Calculated properties

At the DFT (r2SCAN) level, Nb2Cr3Mo [R-3m] shows a cell volume (hexagonal axes) of 263.2 Å³, a number of atoms in the cell of 18 and a volume per atom of 14.62 Å³.